Calculations on ZnNb2C (P63/mmc) with r2SCAN meta-GGA yield an electric field gradient Vzz at Nb of 3.81 ×10²¹ V/m², a Nb quadrupolar asymmetry parameter ηQ of 0.00, a Nb NQCC (absolute value) of 29.5 MHz, a highest Nb NQR frequency of 4.92 MHz, an electric field gradient Vzz at Zn of -8.26 ×10²¹ V/m² and a Zn quadrupolar asymmetry parameter ηQ of 0.00.
Calculations on MnY2O2Se2 (C2/m) with r2SCAN meta-GGA yield an electric field gradient Vzz at Y of 10.4 ×10²¹ V/m², an Y quadrupolar asymmetry parameter ηQ of 0.61, an electric field gradient Vzz at Mn of -9.68 ×10²¹ V/m², a Mn quadrupolar asymmetry parameter ηQ of 0.07, a Mn NQCC (absolute value) of 77.2 MHz and a highest Mn NQR frequency of 23.1 MHz.
Calculations on Ni6Co2Cr (Fmmm) with r2SCAN meta-GGA yield an electric field gradient Vzz at Cr of 0.46 ×10²¹ V/m², a Cr quadrupolar asymmetry parameter ηQ of 0.83, a Cr NQCC (absolute value) of 1.67 MHz, a highest Cr NQR frequency of 0.926 MHz, an electric field gradient Vzz at Co of -1.77 ×10²¹ V/m² and a Co quadrupolar asymmetry parameter ηQ of 0.25.
With r²SCAN+rVV10, we obtain for YSe3 (Cmcm) an electric field gradient Vzz at Y of 2.57 ×10²¹ V/m² and an Y quadrupolar asymmetry parameter ηQ of 0.01.
With r2SCAN meta-GGA, we obtain for YHf5N6 (C2/m) an electric field gradient Vzz at Y of -0.63 ×10²¹ V/m² and an Y quadrupolar asymmetry parameter ηQ of 0.38.
Calculations on Bi2Pd2HfMg (I-42d) with r2SCAN meta-GGA yield an electric field gradient Vzz at Mg of 0.12 ×10²¹ V/m², a Mg quadrupolar asymmetry parameter ηQ of 0.00, a Mg NQCC (absolute value) of 0.576 MHz, a highest Mg NQR frequency of 0.173 MHz and a Hf quadrupolar asymmetry parameter ηQ of 0.00.
With r²SCAN+rVV10, we obtain for C8H6O2N2S4 (P-1) an electric field gradient Vzz at O of -14.3 ×10²¹ V/m², an O quadrupolar asymmetry parameter ηQ of 0.09, an O NQCC (absolute value) of 8.83 MHz, a highest O NQR frequency of 2.64 MHz, an electric field gradient Vzz at N of -6.02 ×10²¹ V/m² and a N quadrupolar asymmetry parameter ηQ of 0.12.
Calculations on AuRh2Y6Te3 (C2/m) with r²SCAN+rVV10 yield an electric field gradient Vzz at Rh of 2.86 ×10²¹ V/m² and a Rh quadrupolar asymmetry parameter ηQ of 0.12.
With r2SCAN meta-GGA, we obtain for Ca5Sr5Ba2 (C2/m) an electric field gradient Vzz at Ba of 1.72 ×10²¹ V/m², a Ba quadrupolar asymmetry parameter ηQ of 0.91, a Ba NQCC (absolute value) of 9.81 MHz and a highest Ba NQR frequency of 5.53 MHz.
Calculations on ZnCdAsBr (R3m) with r²SCAN+rVV10 yield an electric field gradient Vzz at Cd of -13.4 ×10²¹ V/m², a Cd quadrupolar asymmetry parameter ηQ of 0.00, an electric field gradient Vzz at Zn of 15.1 ×10²¹ V/m², a Zn quadrupolar asymmetry parameter ηQ of 0.00, a Zn NQCC (absolute value) of 44.5 MHz and a highest Zn NQR frequency of 13.3 MHz.
With r2SCAN meta-GGA, we obtain for Ga5Zn3Sr2 (P-4m2) an electric field gradient Vzz at Sr of 2.29 ×10²¹ V/m², a Sr quadrupolar asymmetry parameter ηQ of 0.50, a Sr NQCC (absolute value) of 16.9 MHz and a highest Sr NQR frequency of 2.76 MHz.
With r2SCAN meta-GGA, we obtain for Al8Cr4Tb (I4/mmm) an electric field gradient Vzz at Cr of -3.17 ×10²¹ V/m², a Cr quadrupolar asymmetry parameter ηQ of 0.27, a Cr NQCC (absolute value) of 11.5 MHz and a highest Cr NQR frequency of 5.81 MHz.
Calculations on FeAcN2 (P3121) with r2SCAN meta-GGA yield an electric field gradient Vzz at Fe of -5.60 ×10²¹ V/m², a Fe quadrupolar asymmetry parameter ηQ of 0.06, an electric field gradient Vzz at Ac of 19.7 ×10²¹ V/m², an Ac quadrupolar asymmetry parameter ηQ of 0.54, an electric field gradient Vzz at N of 1.59 ×10²¹ V/m² and a N quadrupolar asymmetry parameter ηQ of 0.42.
With r2SCAN meta-GGA, we obtain for Gd3BS6 (Cmc21) an electric field gradient Vzz at B of -0.13 ×10²¹ V/m², a B quadrupolar asymmetry parameter ηQ of 0.65, a B NQCC (absolute value) of 0.127 MHz and a highest B NQR frequency of 0.068 MHz.
Calculations on HoCu4Au (F-43m) with r2SCAN meta-GGA yield an electric field gradient Vzz at Ho of 0.00 ×10²¹ V/m², an electric field gradient Vzz at Cu of -3.78 ×10²¹ V/m², a Cu quadrupolar asymmetry parameter ηQ of 0.00, a Cu NQCC (absolute value) of 20.1 MHz, a highest Cu NQR frequency of 10.1 MHz and an electric field gradient Vzz at Au of 0.00 ×10²¹ V/m².
Calculations on NpSc2K3Te6 (C2/m) with r²SCAN+rVV10 yield an electric field gradient Vzz at Sc of -0.167 ×10²¹ V/m², a Sc quadrupolar asymmetry parameter ηQ of 0.75, a Sc NQCC (absolute value) of 0.886 MHz and a highest Sc NQR frequency of 0.179 MHz.